DFT results

Within r²SCAN, La6CoRh2Ir (R3, rhombohedral) is found to have an interband imaginary permittivity ε″ at 0.5 eV of 48, an interband imaginary permittivity ε″ at 0.75 eV of 35, an interband imaginary permittivity ε″ at 1 eV of 32, an interband imaginary permittivity ε″ at 1.25 eV of 28, an interband imaginary permittivity ε″ at 1.5 eV of 27 and an interband imaginary permittivity ε″ at 2 eV of 18.